DFT results

crystal & symmetry & case & functional & remark & result \\
\hline
Li2PdO2 & Immm & at 600 K & DFT-r2SCAN & - & phonon thermal conductivity (κ$_{ph}$) 9.3 W m-1 K-1; isotopically pure lattice thermal conductivity 9.5 W m-1 K-1; κ$_{ph}$ with boundary scattering for 100 nm grains 6.8 W m-1 K-1; lattice heat diffusivity 2.5 mm²/s; volumetric heat capacity at constant volume 3.72 MJ/(m³ K); mode-heat-capacity-weighted average anharmonic linewidth as a percentage of frequency 4.8 \\
AgRu$_{2}$(P$_{2}$O$_{7}$)$_{2}$ & P$\bar{1}$ & at 300 K & DFT-r2SCAN & - & κ$_{ph}$ ∥ c 1.6 W m-1 K-1 \\
RhSbP & P2$_{1}$/c & at 300 K & DFT-r2SCAN & - & phonon thermal conductivity (κ$_{ph}$) 25 W m-1 K-1; isotopically pure lattice thermal conductivity 25 W m-1 K-1; κ$_{ph}$ with boundary scattering for 100 nm grains 10 W m-1 K-1; lattice heat diffusivity 12 mm²/s; volumetric heat capacity at constant volume 2.01 MJ/(m³ K); mode-heat-capacity-weighted average anharmonic linewidth as a percentage of frequency 0.40 \\
RbEuO$_{2}$ & R$\bar{3}$m & at 300 K & DFT-r2SCAN & - & lattice thermal conductivity κ$_{L}$ in the a direction 8.4 W m-1 K-1; lattice thermal conductivity along the b axis 8.4 W m-1 K-1; κ$_{ph}$ ∥ c 3.9 W m-1 K-1 \\
LiCa$_{3}$RuO$_{6}$ & R$\bar{3}$c & at 300 K & DFT-r2SCAN & - & lattice thermal conductivity κ$_{L}$ in the a direction 3.0 W m-1 K-1; lattice thermal conductivity along the b axis 3.0 W m-1 K-1; κ$_{ph}$ ∥ c 3.9 W m-1 K-1 \\
ZrP$_{2}$S$_{7}$ & Fddd & at 300 K & r2SCAN+rVV10 & - & phonon thermal conductivity (κ$_{ph}$) 2.0 W m-1 K-1; isotopically pure lattice thermal conductivity 2.1 W m-1 K-1; κ$_{ph}$ with boundary scattering for 100 nm grains 1.3 W m-1 K-1; lattice heat diffusivity 1.4 mm²/s; volumetric heat capacity at constant volume 1.45 MJ/(m³ K); mode-heat-capacity-weighted average anharmonic linewidth as a percentage of frequency 1.3 \\
La$_{2}$Cu$_{2}$O$_{5}$ & P4$_{2}$/m & at 600 K & DFT-r2SCAN & - & lattice thermal conductivity κ$_{L}$ in the a direction 3.3 W m-1 K-1; lattice thermal conductivity along the b axis 3.3 W m-1 K-1; κ$_{ph}$ ∥ c 3.7 W m-1 K-1 \\
FeSc(AsO4)2 & I-4m2 & at 300 K & r2SCAN+U & - & lattice thermal conductivity κ$_{L}$ in the a direction 3.3 W m-1 K-1; lattice thermal conductivity along the b axis 3.3 W m-1 K-1; κ$_{ph}$ ∥ c 3.4 W m-1 K-1 \\
HfFeIrAl & F$\bar{4}$3m & at 600 K & DFT-r2SCAN & - & phonon thermal conductivity (κ$_{ph}$) 12 W m-1 K-1; isotopically pure lattice thermal conductivity 12 W m-1 K-1; κ$_{ph}$ with boundary scattering for 100 nm grains 7.2 W m-1 K-1; lattice heat diffusivity 4.2 mm²/s; volumetric heat capacity at constant volume 2.79 MJ/(m³ K); mode-heat-capacity-weighted average anharmonic linewidth as a percentage of frequency 0.68 \\
Ho2O2Se & P-3m1 & at 600 K & DFT-r2SCAN & - & lattice thermal conductivity κ$_{L}$ in the a direction 8.1 W m-1 K-1; lattice thermal conductivity along the b axis 8.1 W m-1 K-1; κ$_{ph}$ ∥ c 5.0 W m-1 K-1 \\
MgB2C2 & Pnnm & at 600 K & DFT-r2SCAN & - & lattice thermal conductivity κ$_{L}$ in the a direction 34 W m-1 K-1; lattice thermal conductivity along the b axis 5.6 W m-1 K-1; κ$_{ph}$ ∥ c 50 W m-1 K-1 \\
MgZnSnSe4 & I-4 & at 300 K & r2SCAN+rVV10 & - & lattice thermal conductivity κ$_{L}$ in the a direction 4.7 W m-1 K-1; lattice thermal conductivity along the b axis 4.7 W m-1 K-1; κ$_{ph}$ ∥ c 5.4 W m-1 K-1 \\
3R-silver aluminum oxide & - & at 300 K & DFT-r2SCAN & - & lattice thermal conductivity κ$_{L}$ in the a direction 46 W m-1 K-1; lattice thermal conductivity along the b axis 46 W m-1 K-1; κ$_{ph}$ ∥ c 38 W m-1 K-1 \\
Tb$_{2}$Cu(SO$_{4}$)$_{2}$(OH)$_{4}$ & P2$_{1}$/c & at 300 K & DFT-r2SCAN & - & lattice thermal conductivity κ$_{L}$ in the a direction 2.3 W m-1 K-1 \\
ordered Rb$_{0.875}$Na$_{0.125}$Si & Pa$\bar{3}$ & at 300 K & DFT-r2SCAN & - & phonon thermal conductivity (κ$_{ph}$) 0.29 W m-1 K-1; isotopically pure lattice thermal conductivity 0.29 W m-1 K-1; κ$_{ph}$ with boundary scattering for 100 nm grains 0.27 W m-1 K-1; lattice heat diffusivity 0.27 mm²/s; volumetric heat capacity at constant volume 1.10 MJ/(m³ K); mode-heat-capacity-weighted average anharmonic linewidth as a percentage of frequency 5.5 \\
Cu2ZnMnS4 & I-42m & at 300 K & DFT-r2SCAN & metallic, and in good metals electrons carry most of the heat; the lattice part leaves out scattering by electrons, so may be too high & phonon thermal conductivity (κ$_{ph}$) 11 W m-1 K-1; isotopically pure lattice thermal conductivity 11 W m-1 K-1; κ$_{ph}$ with boundary scattering for 100 nm grains 4.9 W m-1 K-1; lattice heat diffusivity 5.5 mm²/s; volumetric heat capacity at constant volume 2.03 MJ/(m³ K); mode-heat-capacity-weighted average anharmonic linewidth as a percentage of frequency 2.2 \\
cubic cesium manganese trifluoride & - & at 300 K & r2SCAN+U & - & phonon thermal conductivity (κ$_{ph}$) 3.0 W m-1 K-1; isotopically pure lattice thermal conductivity 3.0 W m-1 K-1; κ$_{ph}$ with boundary scattering for 100 nm grains 2.5 W m-1 K-1; lattice heat diffusivity 1.3 mm²/s; volumetric heat capacity at constant volume 2.35 MJ/(m³ K); mode-heat-capacity-weighted average anharmonic linewidth as a percentage of frequency 3.8 \\
Li$_{3}$VO$_{4}$ (trilithium vanadate) & Pmn2$_{1}$ & at 600 K & DFT-r2SCAN & - & lattice thermal conductivity κ$_{L}$ in the a direction 7.5 W m-1 K-1; lattice thermal conductivity along the b axis 5.7 W m-1 K-1; κ$_{ph}$ ∥ c 8.6 W m-1 K-1 \\
GeTeSe & P2$_{1}$/m & at 300 K & r2SCAN+rVV10 & - & lattice thermal conductivity κ$_{L}$ in the a direction 0.78 W m-1 K-1; lattice thermal conductivity along the b axis 2.9 W m-1 K-1; κ$_{ph}$ ∥ c 0.86 W m-1 K-1 \\
RbLaW$_{2}$O$_{8}$ (rubidium lanthanum tungstate) & C2/m & at 600 K & DFT-r2SCAN & - & lattice thermal conductivity κ$_{L}$ in the a direction 1.4 W m-1 K-1; lattice thermal conductivity along the b axis 1.4 W m-1 K-1; κ$_{ph}$ ∥ c 1.4 W m-1 K-1 \\
Cd2Sn2Sb3P & C2 & at 600 K & r2SCAN+rVV10 & - & phonon thermal conductivity (κ$_{ph}$) 2.0 W m-1 K-1; isotopically pure lattice thermal conductivity 2.0 W m-1 K-1; κ$_{ph}$ with boundary scattering for 100 nm grains 1.2 W m-1 K-1; lattice heat diffusivity 1.5 mm²/s; volumetric heat capacity at constant volume 1.29 MJ/(m³ K); mode-heat-capacity-weighted average anharmonic linewidth as a percentage of frequency 4.1 \\
MgZnS2 & Pmn21 & at 600 K & DFT-r2SCAN & - & lattice thermal conductivity κ$_{L}$ in the a direction 7.6 W m-1 K-1; lattice thermal conductivity along the b axis 5.5 W m-1 K-1; κ$_{ph}$ ∥ c 6.8 W m-1 K-1 \\
PbUO$_{4}$ (lead uranate) & Pbcm & at 300 K & DFT-r2SCAN & - & phonon thermal conductivity (κ$_{ph}$) 1.6 W m-1 K-1; isotopically pure lattice thermal conductivity 1.6 W m-1 K-1; κ$_{ph}$ with boundary scattering for 100 nm grains 1.5 W m-1 K-1; lattice heat diffusivity 0.69 mm²/s; volumetric heat capacity at constant volume 2.29 MJ/(m³ K); mode-heat-capacity-weighted average anharmonic linewidth as a percentage of frequency 4.4 \\
Ba$_{2}$FeSbO$_{6}$ & Fm$\bar{3}$m & at 600 K & r2SCAN+U & - & phonon thermal conductivity (κ$_{ph}$) 3.6 W m-1 K-1; isotopically pure lattice thermal conductivity 3.6 W m-1 K-1; κ$_{ph}$ with boundary scattering for 100 nm grains 2.8 W m-1 K-1; lattice heat diffusivity 1.2 mm²/s; volumetric heat capacity at constant volume 2.94 MJ/(m³ K); mode-heat-capacity-weighted average anharmonic linewidth as a percentage of frequency 4.6 \\